trigonal WSiC₂ (space group P3m1, #156) was studied in PBEsol, where its volume of the conventional unit cell (Z = 2) equals 91.32 Å³ and its volume per atom equals 11.42 Å³.